First-principles data

## monoclinic CuKSbBr₆ (C2)
HSE06 results
computed minimum direct energy gap: 1.48 eV
computed electronic band gap E_g with SOC included: 1.34 eV